Simulation summary

When chalcopyrite ZnGeAs2 (I-42d, no. 122) is calculated with DFT-PBE, the ΔH_f is -0.2 eV atom⁻¹. As measured, it has a formation enthalpy of -73.2 kJ/mol, or -0.19 eV/atom. We ran DFT-r2SCAN on RuIrGeSi (P4mm, no. 99) and found that its mean density of states in a window of roughly ±0.2 eV centred on E_F is 0.420 states/eV per atom, its mean Fermi velocity ⟨v_F⟩ is 5.486 10⁵ m/s, its Drude ħω_p (rms average over x, y and z) is 5.922 eV, its Drude plasma frequency for light polarized in the basal plane is 6.124 eV, its Drude plasma energy ħω_p along the c axis is 5.495 eV and its orientation-averaged ρλ product is 10.34 10⁻¹⁶ Ω m².